First-principles data

Within DFT-r2SCAN, Al16Ti7TaO40 [Fmm2] is found to have a conventional cell volume (256 atoms) of 2621 Å³.
manganese platinum germanide (Mn2PtGe) [P4/mmm] was studied in MS-B86bl, where its volume of the unit cell equals 54.05 Å³, its number of formula units Z equals 1 and its volume per atom equals 13.51 Å³.
Ge1 Ir1 Ru1 Si1 [P4mm] was studied in DFT-r2SCAN, where its volume of the unit cell (4 atoms) equals 53.92 Å³.
Sr6PtAg2N [P21/c] was studied in DFT-r2SCAN, where its volume of the conventional unit cell (Z = 2) equals 633.8 Å³ and its volume per atom equals 31.69 Å³.
AgAl4 intermetallic [R-3m] was studied in DFT (LDA), where its unit cell volume (hexagonal axes, 15 atoms) equals 236.3 Å³ and its volume per atom equals 15.75 Å³.
Within DFT-PBE, CuPt-ordered In2PAs is found to have a cell volume (hexagonal axes) of 333.8 Å³, a number of formula units Z of 3 and a volume per atom of 27.82 Å³.
Al1 As1 In3 Sb3 [Cm] was studied in DFT-r2SCAN, where its volume of the conventional unit cell equals 509.2 Å³, its number of formula units Z equals 2 and its volume per atom equals 31.83 Å³.
Within r2SCAN+D4, F11 O2 P3 [P1] is found to have a cell volume of 223.8 Å³ and a number of atoms in the cell of 16.
Within r2SCAN+D3(BJ), Bi2Te3 [C2/m] is found to have a conventional cell volume (Z = 2) of 356.3 Å³ and a volume per atom of 35.63 Å³.
Within r2SCAN+rVV10, NiAs-type MgTe is found to have a unit cell volume of 104.1 Å³ and a number of formula units Z of 2.
Within DFT-PBEsol, strontium zinc nitride (SrZn2N2) [P-3m1] is found to have a unit-cell volume of 66.25 Å³ and a number of formula units Z of 1.
Within r2SCAN+U, radium manganese plutonium oxide (Ra2MnPuO6) [Fmmm] is found to have a conventional cell volume of 608.4 Å³ and a number of atoms in the cell of 40.
MnFe2 intermetallic [P-3m1] was studied in MEAM (force field), where its unit cell volume (3 atoms) equals 35.74 Å³.
NbGa intermetallic [Cmmm] was studied in DFT (LDA), where its unit cell volume (4 atoms) equals 62.95 Å³.
Cd4 S4 Sn1 Te1 [R3m] was studied in DFT-PBEsol, where its unit cell volume (hexagonal axes) equals 654.4 Å³, its number of formula units Z equals 3 and its volume per atom equals 21.81 Å³.
magnesium cadmium sulfide (MgCd4S5) [I-4] was studied in DFT-r2SCAN, where its conventional cell volume equals 496.0 Å³ and its number of atoms in the cell equals 20.
Within DFT-r2SCAN, In2 P3 S3 Tl3 [Pmm2] is found to have a conventional cell volume (Z = 1) of 306.8 Å³ and a volume per atom of 27.89 Å³.
hcp Fe was studied in BLYP (remark: doubtful), where its unit cell volume (2 atoms) equals 21.04 Å³.
PbCd2O4 [Pbam] was studied in DFT-r2SCAN, where its unit cell volume (Z = 2) equals 187.6 Å³ and its volume per atom equals 13.40 Å³.
Within r2SCAN+rVV10, CsSb4O6I [P6/mmm] is found to have a unit cell volume of 277.7 Å³, a number of atoms in the cell of 12 and a volume per atom of 23.14 Å³.
Br7 Ga1 S1 [Pc] was studied in DFT-r2SCAN, where its cell volume V equals 626.2 Å³, its number of atoms in the cell equals 18 and its volume per atom equals 34.79 Å³.
Au1 H2 P1 [P4222] was studied in r2SCAN+rVV10, where its conventional cell volume equals 246.2 Å³ and its number of formula units Z equals 4.
ZrTiCr2Ge2 [P-62m] was studied in DFT-r2SCAN, where its conventional cell volume equals 288.4 Å³, its number of atoms in the cell equals 18 and its volume per atom equals 16.02 Å³.
Cu1 Hf1 In1 S2 Se1 [Cmcm] was studied in DFT-r2SCAN, where its unit-cell volume equals 531.6 Å³ and its number of formula units Z equals 4.
yttrium ruthenium aluminum boride (YRu2Al2B) [P4/mmm] was studied in DFT-r2SCAN, where its conventional cell volume equals 94.80 Å³ and its number of atoms in the cell equals 6.
Bi1 S2 Sb1 [P3m1] was studied in PBE+D3(BJ), where its cell volume V equals 308.1 Å³, its number of atoms in the cell equals 12 and its volume per atom equals 25.67 Å³.
IrPd intermetallic [P4/mmm] was studied in optB86b-vdW, where its volume of the conventional unit cell (2 atoms) equals 29.11 Å³.
Ba3In2Sn3 intermetallic [Cmcm] was studied in DFT-PBEsol, where its volume of the unit cell (Z = 4) equals 1093 Å³.
TlAu3O2 [P-3m1] was studied in DFT-PBE, where its cell volume V (6 atoms) equals 135.3 Å³ and its volume per atom equals 22.55 Å³.
Within rev-vdW-DF2, Re1 S1 Se1 [Pm] is found to have a unit cell volume of 230.9 Å³ and a number of atoms in the cell of 12.
IrPt12Ga3 intermetallic [P4/mmm] was studied in DFT-PBEsol, where its conventional cell volume (16 atoms) equals 236.7 Å³ and its volume per atom equals 14.79 Å³.
Within r2SCAN-L, Co2 Ge2 Si1 [P-3m1] is found to have a volume of the conventional unit cell (5 atoms) of 65.41 Å³ and a volume per atom of 13.08 Å³.